Simulation summary

Ag2AuSn (P3m1) | PET-OMat-S (machine-learned potential) | formation energy: 0.0 eV/atom
Li2FeSiO4 (Pmn21) | r2SCAN+U | formation energy: -2.5 eV/atom
zinc tin phosphide (C2) | r2SCAN meta-GGA | formation energy: -0.3 eV/atom [measured: ZnSnP2 (I-42d): formation enthalpy -86.6 kJ/mol]
C15H21N2P (P-1) | r2SCAN+rVV10 | formation energy: -0.1 eV/atom
CeEuCu4Si4 (P4/mmm) | r2SCAN meta-GGA | formation energy: -0.6 eV/atom
ScMg2Ni (Cmcm) | r2SCAN meta-GGA | formation energy: -0.2 eV/atom
YIrB4 (Cmmm) | r2SCAN meta-GGA | formation energy: -0.7 eV/atom
InCu5Ga2 (I4/mmm) | PET-OMAD-S (machine-learned potential) (remark: doubtful: it relaxed to a cell whose proportions differ from the given one's by over 8%) | formation energy: 0.0 eV/atom
PtSnO4(CO2) (P63mc) | r2SCAN+rVV10 | formation energy: -1.2 eV/atom
alpha-potassium lutetium tungstate | r2SCAN meta-GGA | formation energy: -2.8 eV/atom
RbNbF5 (C2/c) | r2SCAN meta-GGA | formation energy: -3.3 eV/atom
ZrNiPdZn (F-43m) | r2SCAN meta-GGA | formation energy: -0.5 eV/atom
zinc bromide (I4_1/acd) | DFT (PBEsol) | formation energy: -0.9 eV/atom [measured: formation enthalpy -328.7 kJ/mol (298 K)]
C12H14Br2CdN2 (P2_1/c) | r2SCAN+rVV10 | formation energy: -0.2 eV/atom
CsRbLi4F6 (Cmmm) | DFT (PBEsol) | formation energy: -2.8 eV/atom
Ti4In2CO (P-3m1) | HSE06 hybrid DFT | formation energy: -1.1 eV/atom
YAl4N5 (P2_1) | r2SCAN meta-GGA | formation energy: -1.6 eV/atom
SrNi2Ge (R-3m) | r2SCAN meta-GGA | formation energy: -0.4 eV/atom
In3GaN2As2 (Cm) | DFT (PBEsol) | formation energy: 0.0 eV/atom
CuAl2SbSe2 (I-4m2) | PET-MAD-S 1.6 (machine-learned potential) | formation energy: -0.5 eV/atom
BaMgZnSe3 (Cmcm) | r2SCAN meta-GGA | formation energy: -1.5 eV/atom
YSc2Ag (Immm) | r2SCAN meta-GGA | formation energy: -0.1 eV/atom
GaBNAs (P-6m2) | rev-vdW-DF2 | formation energy: 0.1 eV/atom
MnSc2HfSe6 (I4_1/amd) | r2SCAN+rVV10 | formation energy: -1.6 eV/atom
La2YCuO5 (P21/m) | r2SCAN meta-GGA | formation energy: -3.1 eV/atom
Zr2Pt2Ge (P4/mbm) | r2SCAN meta-GGA | formation energy: -0.9 eV/atom
LaAlCl6 (Fm-3m) | PET-MAD-S 1.6 (machine-learned potential) | formation energy: -2.1 eV/atom
Ag2HgSiSe3Te (Cm) | HSE06 hybrid DFT | formation energy: -0.3 eV/atom
Nb4RhPt3 (P4/mmm) | r2SCAN-L (remark: doubtful: it includes the strain energy of another functional's geometry) | formation energy: -0.6 eV/atom
Co3Ga2Ge2 (Immm) | N12 (remark: doubtful: it includes the strain energy of another functional's geometry) | formation energy: -0.4 eV/atom
CePuAs2 (P4/mmm) | r2SCAN+rVV10 | formation energy: -1.5 eV/atom
NbCuAu3As3 (C2/m) | r2SCAN+rVV10 | formation energy: -0.2 eV/atom